DFT results

When tetragonal Co2Sc5Te in I4/mcm, No. 140 is calculated with r2SCAN+SOC, the spin magnetisation is 0.07 T.